RPBE run on orthorhombic iron(II) sulphate [Pnma] finished: unit cell volume = 313.7 Å³, number of formula units Z = 4, volume per atom = 13.07 Å³
r²SCAN run on monoclinic ZnNi3CoO8P [Cm] finished: conventional cell volume = 274.1 Å³, number of atoms in the cell = 28